According to PBEsol, harmonic, LiUO₃ [R3c] has a most negative phonon frequency (PBEsol, 0 if no imaginary modes) of 0 cm-1, a lowest Γ-point optical phonon frequency (PBEsol, negative if imaginary) of 84 cm-1 and an isochoric heat capacity at T = 298 K from harmonic lattice dynamics (DFT-PBEsol) of 102.0 J/(mol K).